Calculated properties

Formula & Symmetry & Theory & Result \\
\hline
LaVO3 & Imma & r2SCAN+U shifted to the HSE06 gap & refractive index n$_b$ at 589 nm 2.20; refractive index along the c axis at 589 nm 2.64 \\
CsHgF6 & C2/m & r2SCAN shifted to the HSE06 gap & n(589 nm) at 42° from c 1.90; refractive index for 589 nm light polarised at an angle of 45° to the b-axis 2.12; n(589 nm) at 52° from c 2.21 \\
GaSnMoO$_6$ & P4$_2$nm, tetragonal & r2SCAN+U shifted to the HSE06 gap & RI at 589 nm (polarization ⊥ c) 2.40; refractive index along the c axis at 589 nm 2.53 \\
ordered GeTe$_{0.5}$S$_{0.5}$ & P2$_1$/m, monoclinic & r2SCAN shifted to the HSE06 gap & refractive index at 589 nm in a direction 4° from the a axis 2.22; refractive index n for 589 nm light polarised almost normal to the a–b plane 4.67; refractive index n$_b$ at 589 nm 5.52 \\
Cs2Pb2UTe6 & C2/m & r2SCAN+rVV10 shifted to the HSE06 gap & refractive index n for 589 nm light polarised almost normal to the a–b plane 2.78; refractive index n$_b$ at 589 nm 3.55; refractive index at 589 nm in a direction 9° from the a axis 3.73 \\
C$_{10}$H$_8$O$_2$ & P2$_1$, monoclinic & r2SCAN+rVV10 shifted to the HSE06 gap & refractive index at 589 nm in a direction 34° from the a axis 1.55; n(589 nm) at 29° from c 2.02; refractive index n$_b$ at 589 nm 2.18 \\
TlHCl$_2$ & I4/mcm, tetragonal & r2SCAN+rVV10 shifted to the HSE06 gap & RI at 589 nm (polarization ⊥ c) 2.04; refractive index along the c axis at 589 nm 1.97 \\
Na3Bi2USe6 & C2/m & r2SCAN+rVV10 shifted to the HSE06 gap & refractive index at 589 nm in a direction 19° from the a axis 2.83; n(589 nm) at 8° from c 2.81; refractive index for 589 nm light polarised at an angle of 15° to the b-axis 3.00 \\
BaLuCo$_4$O$_7$ & Pna2$_1$, orthorhombic & r2SCAN+U shifted to the HSE06 gap & refractive index at 589 nm for light polarized along a 2.33; refractive index n$_b$ at 589 nm 2.17; refractive index along the c axis at 589 nm 2.27 \\
MnGa$_2$MoO$_6$ & C2/c, monoclinic & r2SCAN+U shifted to the HSE06 gap & refractive index n$_b$ at 589 nm 2.08; refractive index at 589 nm in a direction 28° from the a axis 2.12; n(589 nm) at 37° from c 2.56 \\
RbLaZnBr$_6$ & P$\bar{3}$1c, trigonal & r2SCAN+rVV10 shifted to the HSE06 gap & RI at 589 nm (polarization ⊥ c) 1.85; refractive index along the c axis at 589 nm 1.80 \\
RbNa2Ag3As2 & R-3m & r2SCAN+rVV10 shifted to the HSE06 gap & RI at 589 nm (polarization ⊥ c) 3.69; refractive index along the c axis at 589 nm 3.86 \\
C$_6$H$_9$NO$_3$ & Pca2$_1$, orthorhombic & r2SCAN+rVV10 shifted to the HSE06 gap & refractive index at 589 nm for light polarized along a 1.61; refractive index n$_b$ at 589 nm 1.58; refractive index along the c axis at 589 nm 1.62 \\
K$_3$HgNi$_2$F$_9$ & P$\bar{3}$m1, trigonal & r2SCAN+U shifted to the HSE06 gap & RI at 589 nm (polarization ⊥ c) 1.56; refractive index along the c axis at 589 nm 1.57 \\
HfP$_2$S$_6$ & Fdd2, orthorhombic & r2SCAN+rVV10 shifted to the HSE06 gap & refractive index at 589 nm for light polarized along a 2.31; refractive index n$_b$ at 589 nm 2.41; refractive index along the c axis at 589 nm 2.56 \\
C$_8$H$_{22}$I$_6$N$_2$Pb & P2$_1$/c, monoclinic & r2SCAN shifted to the HSE06 gap + spin-orbit coupling & refractive index n$_b$ at 589 nm 2.15; n(589 nm) at 30° from c 2.18; refractive index at 589 nm in a direction 32° from the a axis 2.24 \\
PbFCl-type EuBrF & P4/nmm & r2SCAN shifted to the HSE06 gap & RI at 589 nm (polarization ⊥ c) 1.89; refractive index along the c axis at 589 nm 1.84 \\
La5V2O12 & C2 & r2SCAN+U shifted to the HSE06 gap & refractive index along the c axis at 589 nm 2.06; refractive index n$_b$ at 589 nm 2.11; refractive index at 589 nm normal to the bc plane 2.21 \\
Cs$_2$Cu$_2$HfTe$_4$ & C222, orthorhombic & r2SCAN+rVV10 shifted to the HSE06 gap & refractive index at 589 nm for light polarized along a 2.81; refractive index n$_b$ at 589 nm 2.65; refractive index along the c axis at 589 nm 2.80 \\
K3Sc2UTe6 & C2/m & r2SCAN+rVV10 shifted to the HSE06 gap & RI (λ = 589 nm, ⊥ ab plane) 2.48; refractive index for 589 nm light polarised at an angle of 19° to the b-axis 2.64; refractive index at 589 nm in a direction 19° from the a axis 2.69 \\
K2Zr2O5 & Pnna & r2SCAN shifted to the HSE06 gap & refractive index at 589 nm for light polarized along a 1.92; refractive index n$_b$ at 589 nm 1.88; refractive index along the c axis at 589 nm 1.89 \\
Ce2Te7O17Br2 & P2/c & r2SCAN shifted to the HSE06 gap & refractive index at 589 nm normal to the bc plane 2.25; refractive index along the c axis at 589 nm 2.28; refractive index n$_b$ at 589 nm 2.32 \\
Fr$_4$HgBi$_2$ & R$\bar{3}$m, rhombohedral & r2SCAN+rVV10 shifted to the HSE06 gap & RI at 589 nm (polarization ⊥ c) 2.83; refractive index along the c axis at 589 nm 4.81 \\
MnSn$_2$Te$_3$ & Pnma, orthorhombic & r2SCAN+rVV10 shifted to the HSE06 gap & refractive index at 589 nm for light polarized along a 5.85; refractive index n$_b$ at 589 nm 4.69; refractive index along the c axis at 589 nm 4.60 \\
LiAgMgCl4 & Imma & r2SCAN shifted to the HSE06 gap & refractive index at 589 nm for light polarized along a 1.75; refractive index n$_b$ at 589 nm 1.77; refractive index along the c axis at 589 nm 1.77 \\
AgCrF$_6$ & P$\bar{1}$, triclinic & r2SCAN+U+rVV10 shifted to the HSE06 gap & refractive index for 589 nm light polarised at an angle of 4° to the b-axis 2.07; n(589 nm) at 43° from c 2.15; refractive index at 589 nm in a direction 58° from the a axis 2.34 \\
Ag$_2$WS$_4$ & I$\bar{4}$2m, tetragonal & r2SCAN+rVV10 shifted to the HSE06 gap & RI at 589 nm (polarization ⊥ c) 2.96; refractive index along the c axis at 589 nm 2.94 \\
SrZnCl$_4$ & I4$_1$/a, tetragonal & r2SCAN+rVV10 shifted to the HSE06 gap & RI at 589 nm (polarization ⊥ c) 1.79; refractive index along the c axis at 589 nm 1.77 \\
C$_{13}$H$_{11}$BF$_2$N$_2$O & P$\bar{1}$, triclinic & r2SCAN+rVV10 shifted to the HSE06 gap & refractive index n for 589 nm light polarised nearly perpendicular to (010) 1.68; n(589 nm) at 26° from c 1.98; refractive index at 589 nm in a direction 25° from the a axis 2.08 \\
K$_2$CaTiO$_4$ & Pmn2$_1$, orthorhombic & r2SCAN shifted to the HSE06 gap & refractive index at 589 nm for light polarized along a 1.73; refractive index n$_b$ at 589 nm 1.71; refractive index along the c axis at 589 nm 1.73 \\
C$_6$H$_2$O$_2$Br$_4$ & P2$_1$/c, monoclinic & r2SCAN+rVV10 shifted to the HSE06 gap & refractive index n$_b$ at 589 nm 1.89; n(589 nm) at 7° from c 1.94; n(589 nm) nearly ⊥ bc 2.04 \\
ordered CaAs$_{0.5}$P$_{0.5}$ & P3m1, trigonal & r2SCAN+rVV10 shifted to the HSE06 gap & RI at 589 nm (polarization ⊥ c) 2.77; refractive index along the c axis at 589 nm 5.51 \\